First-principles data

formula  symmetry  functional  magnetocrystalline anisotropy energy per unit volume [MJ/m³]  magnetic anisotropy energy (MAE) [meV per magnetic atom]  μ₀H_K [T]  dimensionless magnetic hardness (κ)  theoretical (BH)_max [kJ/m³]  spin magnetization [T]
orthorhombic YVFe11  Imm2  r²SCAN+SOC  0.30  0.027  0.45  0.37  440  1.68